DFT results

Compound, Space group, System, Functional, Remark, Calculated band gap [eV]
BaCu4P2, Cmmm, -, DFT-LDA, -, 0.0
Li4SnVO6, C2, -, HSE, -, 2.9
Ca2B2SiO7, P-421m, -2% axial strain in the [100] direction, GW (G0W0 from PBEsol), -, 8.4
C6H8O4, P1, under 4 GPa, DFT-LDA, -, 2.9
NaV2O4, C2/c, -, r2SCAN+D4, -, 0.2
MgGeO2, P63mc, -, HSE, -, 2.4
BaCeAgS3, Cmcm, -, HSE, -, 2.7
Ta2Te, C2/m, -, HSE, -, 0.0
tetragonal CsO2, -, -, vdW-DF-cx, -, 0.0
FrNdSe2, R-3m, -, HSE, 4f levels left out, 2.5
K4Ac3BiO8, R-3m, -, r²SCAN, -, 3.8
FeThCl6, C2/c, -, HSE, -, 3.8
Cs6BiSbS6, R3m, -, GGA-PBEsol, -, 2.0
Si10H16O5, P1, under 2 GPa, DFT-LDA, -, 2.9
Ta4Cu3, P6/mmm, -, r²SCAN, -, 0.0
C10H9NO3S, P-1, -, HSE, -, 4.5
Pd2NiSi4, R-3m, -, HSE, -, 0.0
BaMg2PtZn, I4mm, -, r²SCAN, -, 0.0
SrInN, P4/nmm, -, r²SCAN, -, 0.0
MnPdTe, F-43m, -, HSE, -, 0.0
Fe4S3, Pmma, -, r2SCAN+rVV10, -, 0.0
(010)-oriented Mg2PdAu6 surface, C2/m, 3.9 Å thin film, rev-vdW-DF2, -, 0.0
Cs10Te4Se, I4/m, -, r2SCAN+rVV10, -, 2.1
thiourea (CH4N2S), Pnma, under 2 GPa, r2SCAN+D3(BJ), -, 3.5